With HSE06, we obtain for Cr2PaTiO8 in No. 119 a magnitude of the largest Cr magnetic moment within atomic spheres of 2.25 μ_B.
Calculations on ScIr5Al4 in No. 123 with r²SCAN yield a Sc 3d contribution to N(E_F) in states per eV per Sc atom of 0.46, an Ir 5d contribution to N(E_F) in states per eV per Ir atom of 0.33 and an Al 3p contribution to N(E_F) in states per eV per Al atom of 0.097.
Calculations on LiTlCl4 in No. 12 with optB86b-vdW (remark: doubtful) yield a harmonic mean of the directional hole effective masses of 3.840 m₀.
With r2SCAN+rVV10, we obtain for Ca2Sc2Bi2S in I4/mmm a density of 5.40 g/cm^3.
With PBEsol, we obtain for HfTi2Zn in No. 123 a frequency of the lowest Γ-point optical mode (negative values denote imaginary frequencies) of 111.9 cm-1, an ab-plane electron-phonon resistivity at 300 K of 36.34 micro-ohm cm, a c-axis resistivity due to electron-phonon scattering at 300 K of 82.38 micro-ohm cm, an e-ph coupling constant of 0.622 and an electronic mean free path at T = 300 K of 2.324 nm.
Calculations on HfPd2Au6 in No. 12 with r²SCAN yield a density of states at the Fermi energy of 0.31 per eV per atom.
Calculations on NbSiAs in No. 129 with HSE06 with spin–orbit coupling yield an undoped electrical conductivity over relaxation time along the a axis at 300 K of 92 ×10¹⁸ per Ω m s, an undoped electrical conductivity over relaxation time along the a axis at 600 K of 100 ×10¹⁸ per Ω m s, an undoped electrical conductivity over relaxation time along the a axis at 900 K of 110 ×10¹⁸ per Ω m s, an undoped electrical conductivity over relaxation time along the c axis at 300 K of 67 ×10¹⁸ per Ω m s, an undoped electrical conductivity over relaxation time along the c axis at 600 K of 79 ×10¹⁸ per Ω m s and an undoped electrical conductivity over relaxation time along the c axis at 900 K of 88 ×10¹⁸ per Ω m s.
Calculations on F-43m BP(110) on R-3c LaAlO3(10-14) with r2SCAN+rVV10 with HSE06 band edges yield a valence band offset ΔE_v (positive if lower in LaAlO3) of 3.50 eV and a conduction band offset ΔE_c (positive if lower in LaAlO3) of 0.203 eV.
Calculations on CaO with r²SCAN yield a density of 3.349 g/cm^3, a mean nearest-neighbour (NN) spacing of 2.405 Å, a lattice constant a of 4.809 Å and an average distance d_avg from Ca to the 6 nearest atoms of 2.405 Å. In experiments on it, the density is 3.32 g/cm³ (lime, cubic) and a = 4.81 Å (face-centred cubic).
With r2SCAN+rVV10, we obtain for Cs4GeSe4 in P42/nmc a formation energy of -1.22 eV/atom.
With HSE06, we obtain for NaMg2InF8 in Cmmm a calculated bandgap energy of 7.30 eV.
With PET-OMat-S+D3(BJ) (machine-learned potential), we obtain for Hg3Al3S3I2Br in No. 157 a volume of 28.6 Å^3/atom.
With r2SCAN with HSE06 band edges, we obtain for a substitutional Cl impurity at the O site (Cl_O) in V2O3(SeO4)2 in No. 15 (8f lattice site located at 0.15, 0.12, 0.91) a ZPL position for hole capture by a center of charge 0 of 2.48 eV, a Franck–Condon shift for hole capture at charge 0 of 0.65 eV, an average phonon energy for hole capture in charge state 0 of 86 meV, a S (Huang–Rhys, lower bound) for h⁺ capture at q = 0 of 7.6, a classical barrier for nonradiative hole capture in charge state 0 of 1.30 eV and a vertical emission energy for radiative hole capture by the 0 state of 1.84 eV.
Calculations on Ca2Pd2Cu in Immm with r²SCAN yield a R(450 nm) of 46 %, a R(550 nm) of 46 %, a R(633 nm) of 50 % and a R(650 nm) of 51 %.
With r²SCAN, we obtain for Pd6Zn5In in No. 65 a volume of 14.5 Å^3/atom.
With r²SCAN, we obtain for ScPtGaGe in C2/m an abs(C_Q) for Ga of 10.2 MHz, a highest-frequency Ga NQR line of 5.85 MHz, a principal EFG component V_zz at the Ge site of 5.79 ×10²¹ V/m², a germanium electric field gradient (EFG) asymmetry parameter of 0.65, an abs(C_Q) for Ge of 27.4 MHz and a highest-frequency Ge NQR line of 4.41 MHz.
With r2SCAN+rVV10, we obtain for Ba(110) on SiO2(101) (α-cristobalite structure) an interfacial separation of 2.09 Å.
Calculations on Zn4P6ON12 in No. 217 with r²SCAN yield a one-dimensional r.m.s. amplitude of vibration of zinc atoms at 0 K of 0.041 Å, a one-dimensional r.m.s. amplitude of vibration of phosphorus atoms at 0 K of 0.036 Å, a one-dimensional r.m.s. amplitude of vibration of oxygen atoms at 0 K of 0.055 Å and a one-dimensional r.m.s. amplitude of vibration of nitrogen atoms at 0 K of 0.049 Å.
Calculations on Nd2CuO4-type La2PdO4 with r²SCAN yield an average partial charge on lanthanum by Bader partitioning of 2.11 e, an average partial charge on palladium by Bader partitioning of 0.82 e and an average partial charge on oxygen by Bader partitioning of -1.26 e.
Calculations on YAl6Si18O2N30 in No. 1 with r²SCAN yield a volume of 10.7 Å^3/atom.
With r²SCAN, we obtain for SrHg2 in No. 191 a nearest-neighbour spacing d(Hg–Hg) of 2.91 Å and a minimum strontium–mercury bond distance d_min of 3.50 Å.
With r2SCAN+U, we obtain for BiVWO6 in No. 33 a volume of 12.3 Å^3/atom.
Calculations on the 237Np Mössbauer spectrum of Sr5NpN5 in C2 with r²SCAN yield an isomeric shift of Np referred to NpAl2 of -45 mm/s.
With HSE06, we obtain for a (0001)-cut slab of HfTa2Nb2 (≈10-Å-thick layer, indices in the ordered crystal's lattice basis) a work function Φ of 3.97 eV.